LiCa2Pd3(11-23) (R-3m, No. 166) / r²SCAN / work function: 3.2 eV
ZnInGaTe2Se2 (P1, No. 1), at 600 K / r²SCAN+rVV10 / lattice contribution to the thermal conductivity parallel to a: 2.1 W m-1 K-1 / b-axis lattice thermal conductivity: 2.2 W m-1 K-1 / lattice thermal conductivity along the c axis: 2.7 W m-1 K-1